First-principles data

Compound  Space group  Functional  Result
Na2TaNbO6  P4/m  GGA-PBE  volume of the conventional unit cell 121.4 Å³; number of formula units Z 1
RuAu₇ intermetallic  #139  HSE  volume of the conventional unit cell (16 atoms) 277.8 Å³; volume per atom 17.36 Å³